[DFT-r2SCAN] CaSnN2 (space group P63/mmc): volume of the conventional unit cell (8 atoms) = 104.6 Å³
[GFN1-xTB (tight binding)] CuAu-ordered InGaP2 (space group P-4m2): volume of the conventional unit cell = 96.25 Å³, number of atoms in the cell = 4
[PET-OMat-S (machine-learned potential)] rock-salt YN: volume of the conventional unit cell (Z = 4) = 117.9 Å³, volume per atom = 14.74 Å³
[MACE-MPA-0 (machine-learned potential)] Ba₅SrB₂P₂O₆ (space group P-6m2, no. 187): volume of the conventional unit cell = 346.5 Å³, number of formula units Z = 1
[MACE-MPA-0 (machine-learned potential)] Cd2STe (space group Cm): volume of the conventional unit cell = 502.8 Å³, number of formula units Z = 4
[r2SCAN+rVV10] V₂SiTe₄ (space group P-1, no. 2): volume of the conventional unit cell = 339.9 Å³, number of formula units Z = 2
[SevenNet-0+D3(BJ) (machine-learned potential)] corundum-type In₂O₃ (space group R-3c, no. 167): volume of the conventional unit cell (hexagonal axes) = 391.5 Å³, number of formula units Z = 6
[DFT-PBEsol] intermetallic CaTl₂In (space group P4/mmm, no. 123): volume of the conventional unit cell = 105.4 Å³, number of formula units Z = 1
[DFT-PBEsol] Ge₂Si₇C (space group R3m, no. 160): volume of the conventional unit cell (hexagonal axes, Z = 3) = 560.6 Å³, volume per atom = 18.69 Å³
[SevenNet-0 (machine-learned potential)] Rb₂ZrF₄Cl₂ (space group C2/m, no. 12): volume of the conventional unit cell = 425.2 Å³, number of formula units Z = 2
[r2SCAN+rVV10] CsLaSn₂Br₈ (cesium lanthanum tin bromide) (space group P-1, no. 2): volume of the conventional unit cell = 451.8 Å³, number of atoms in the cell = 12
[DFT-r2SCAN] Zr2Mn3Ge (space group P63/mmc): volume of the conventional unit cell (Z = 2) = 201.6 Å³